{"compound": "La₈Mg₂Zn", "space_group": "C2/m", "method": "r2SCAN meta-GGA", "energy above hull (E_hull) [meV per atom]": 47, "atomization energy per atom [eV/atom]": 3.38, "N(EF) [per eV per atom]": 1.02, "band value of the electronic specific heat coefficient [mJ/(mol K²)]": 26.4, "crystallographic density Dx [g/cm^3]": 5.53}